First-principles data

CsTl₂AgI₄ (space group Cmcm, No. 63) was studied in r2SCAN+rVV10, where its mean Bader charge (Cs) equals 0.83 e, its mean Bader charge (Tl) equals 0.59 e, its mean Bader charge (Ag) equals 0.32 e and its mean Bader charge (I) equals -0.58 e.

Within r²SCAN, rhombohedral Cu₉S₅ is found to have an interband ε2 (0.5 eV) of 16, an interband ε2 (0.75 eV) of 3.7, an interband ε2 (1 eV) of 2.3, an interband ε2 (1.25 eV) of 1.5, an interband ε2 (1.5 eV) of 0.61 and an interband ε2 (2 eV) of 5.3.

YbMoO4Cl (space group P-1) (at 600 K) was studied in r²SCAN, where its lattice thermal conductivity equals 1.4 W/(m K), its isotopically pure lattice thermal conductivity equals 1.4 W/(m K), its lattice thermal conductivity in 100 nm grains equals 1.2 W/(m K), its lattice thermal diffusivity equals 0.62 mm²/s, its isochoric heat capacity equals 2.26 MJ/(m³ K) and its heat capacity weighted anharmonic linewidth percent of frequency equals 6.6.

Within vdW-DF-cx, Ga₂Al₅As₅Sb₂ (space group R3m, No. 160) (remark: doubtful: it includes the strain energy of another functional's geometry) is found to have a formation energy of -0.35 eV/atom.

BaPdMoO6 (space group P312) (at 300 K) was studied in r²SCAN, where its median free path (heat carriers) equals 11 nm, its median speed (heat carriers) equals 2.5 km/s and its median lifetime (heat carriers) equals 4.5 ps.

Hole-type charge carriers in LiSbF₄ (space group P2₁3, No. 198) was studied in r2SCAN + SOC (remark: The holes are so heavy that they may hop rather than move in bands, which the calculation assumes), where its Seebeck coefficient at 300 K (doping 1e+18 per cm³) equals 810 μV/K, its Seebeck coefficient at 300 K (doping 1e+19 per cm³) equals 612 μV/K, its Seebeck coefficient at 300 K (doping 1e+20 per cm³) equals 413 μV/K and its Seebeck coefficient at 300 K (doping 1e+21 per cm³) equals 211 μV/K.

Within r²SCAN, ZrPdCuIn (space group F4̄3m, No. 216) is found to have a nearest neighbours (Pd–In) of 2.81 Å and a nearest neighbours (Zr–Cu) of 2.81 Å.

Within r²SCAN, GdWO₄I (space group C2/m, No. 12) is found to have an effective density of valence states at 300 K of 2.3e+20 per cm³, a distance to the next valence band of its spin of 0.99 eV and a distance to the valence top of the other spin of 0.02 eV.

Nb on Zr's site in HfZr3O8 (space group P1) (site 1a at 0.53 1.0 0.5) was studied in r2SCAN with HSE06 band edges, where its zero phonon line (hole capture at charge 0) equals 3.80 eV, its relaxation energy (hole capture at charge 0) equals 0.78 eV, its mean phonon energy (hole capture at charge 0) equals 73 meV, its lower bound on the Huang Rhys factor (hole capture at charge 0) equals 10.6 and its emission peak if radiative (hole capture at charge 0) equals 3.02 eV.

Within r²SCAN, La₄Ni₂Ag (space group Cmcm, No. 63) is found to have an electrons per atom (filled shells, Ag 4d) of 9.8 and a band centre from the Fermi level (filled shells, Ag 4d) of -5.21 eV.

Zn₂Se₃O₈ (space group C2/c, No. 15) was studied in HSE, where its calculated least direct gap equals 5.34 eV and its calculated band gap with spin-orbit coupling equals 5.31 eV.

Within HSE, LuBiO₃ (space group R3c, No. 161) is found to have a least vertical distance from the electrons' band to the next, near its edge, in HSE06, up to 5 eV of 0.27 eV.